| Crystal | Symmetry | Theory | Result |
|---|---|---|---|
| aluminum tantalate (AlTaO$_{4}$) | C2/m, #12 | DFT (PBE) | cell volume V 291.4 Å³; number of formula units Z 4 |
| Sn3C | P3m1 | PET-OMat-S (machine-learned potential) | cell volume V (Z = 1) 96.62 Å³ |
| PbCrReO$_{6}$ | P312, #149 | r²SCAN+U | cell volume V 121.0 Å³; number of atoms in the cell 9 |
| K$_{2}$PdC$_{2}$ | P-3m1, #164 | HSE06 hybrid DFT | cell volume V (Z = 1) 121.2 Å³; volume per atom 24.25 Å³ |
| rubidium manganese trichloride (RbMnCl$_{3}$) | Pnma, #62 | r²SCAN+U+rVV10 | cell volume V (Z = 4) 509.6 Å³ |
| CeScO3 | Pnma | DFT (PBE) | cell volume V 266.0 Å³; number of atoms in the cell 20; volume per atom 13.30 Å³ |
| ZnInGaSnAs$_{2}$P$_{2}$ | P1, #1 | r²SCAN+rVV10 | cell volume V (Z = 1) 189.9 Å³ |
| Tl$_{2}$CrV$_{2}$Se$_{6}$ | C2/m, #12 | r2SCAN meta-GGA | cell volume V (Z = 2) 536.8 Å³; volume per atom 24.40 Å³ |
| BaRuCuGe$_{2}$ | I-4m2, #119 | HSE06 hybrid DFT | cell volume V (10 atoms) 212.5 Å³ |
| Ta$_{6}$Au$_{2}$C$_{3}$ | R-3m, #166 | r2SCAN meta-GGA | cell volume V (hexagonal axes) 479.5 Å³; number of atoms in the cell 33 |
| WTiZrSnS$_{8}$ | P-1, #2 | SevenNet-l3i5 (machine-learned potential) | cell volume V (Z = 1) 266.2 Å³ |
| In7P4As2Sb | Cm | GFN1-xTB (tight binding) | cell volume V 780.5 Å³; number of formula units Z 2 |